Simulation summary

Calculations on Pb incorporated on the Bi sublattice in BiGaPt5 (space group P4/mmm) (1/4 substitution) with r²SCAN+SOC yield a substitutional energy of -0.3 eV.
Calculations on Sn incorporated on the B sublattice in KBO2 (space group R-3c) (1/12 substitution) with DFT (PBEsol) yield a substitutional energy of 5.3 eV.
With DFT (r2SCAN), we obtain for Nb incorporated on the Sn sublattice in SnGa2MgN4 (space group I-42m) (1/4 substitution) a substitutional energy of -1.5 eV.
Calculations on Fe substituting for Rh in LaRhIn2 (space group Cmcm) (1 in 8) with PET-OMat-S (machine-learned potential) yield a substitutional energy of 1.9 eV.
Calculations on Ni incorporated on the Al sublattice in AlPd2Y (space group P63/mmc) (1/8 substitution) with hybrid DFT (HSE06) (remark: doubtful) yield a substitutional energy of 1.7 eV.
Calculations on Zr incorporated on the Hf sublattice in NiTiHfSi2 (space group I-4m2) (1/5 substitution) with hybrid DFT (HSE06) yield a substitutional energy of -0.4 eV.
With MACE-MPA-0 (machine-learned potential), we obtain for Ga substituting for In (site 1 of 3) in In6AlSb7 (space group I-4m2) (1 in 12) a substitutional energy of -0.1 eV.
With r²SCAN+SOC, we obtain for Ga incorporated on the Zn sublattice in InZnAuSc (space group F-43m) (1/8 substitution) (remark: doubtful: it includes the strain energy of another functional's geometry) a substitutional energy of 0.2 eV.
With DFT (PBEsol), we obtain for Bi incorporated on the Te sublattice (next to 2 Cd and 2 Hg) in Hg3Cd5Se6Te2 (space group P1) (1/4 substitution) (remark: doubtful) a substitutional energy of 1.5 eV.
With DFT (PBEsol), we obtain for I substituting for Cl (site 2 of 4) in Sc5CCl8 (space group C2/m) (1 in 16) a substitutional energy of 1.4 eV.
Calculations on As incorporated on the Se sublattice (2-fold site) in a sheet of SbGaSe2Te (1/8 substitution) with DFT (PBEsol) (remark: doubtful: the cells may differ in a second way, such as a distortion that only some of them made, so their differences needn't come from the stated change) yield a substitutional energy of 1.3 eV.
Calculations on Mn incorporated on the Sn sublattice (next to 1 Ge and 3 Sn) in Sn5Ge7 (space group P3) (1/15 substitution) with MACE-MPA-0 (machine-learned potential) yield a substitutional energy of 1.6 eV.
With DFT (r2SCAN), we obtain for Sc substituting for Y (16-fold site) in Y3Cu7Zn2 (space group C2/m) (1 in 9) a substitutional energy of -0.1 eV.
With DFT (r2SCAN), we obtain for Nb incorporated on the vanadium sublattice in VY2O5 (space group C2/c) (1/4 substitution) a substitutional energy of 0.3 eV.
With r²SCAN+D4, we obtain for C incorporated on the P sublattice (site 1 of 4) in ordered InP0.5As0.5 (space group Cm) (1/8 substitution) a substitutional energy of 3.4 eV.
Calculations on Ca incorporated on the Cd sublattice in In2CdO4 (space group I41/amd) (1/4 substitution) with hybrid DFT (HSE06) (remark: doubtful: it includes the strain energy of another functional's geometry) yield a substitutional energy of -3.8 eV.